First-principles data

Formula; Space group; Theory; Result
Ge5S2Se3; R-3m, rhombohedral; HSE; "unit cell volume (hexagonal axes) 634.2 Å³; number of formula units Z 3"
AlBP2; P-3m1, trigonal; PBE+D3(BJ); unit cell volume (8 atoms) 113.8 Å³
NaPPdS4; I4/mcm, tetragonal; r2SCAN+D3(BJ)-ATM; "unit cell volume 643.8 Å³; number of formula units Z 4"
C5CuFeN6O; I4mm, tetragonal; GGA-PBEsol; "unit cell volume 537.7 Å³; number of atoms in the cell 28"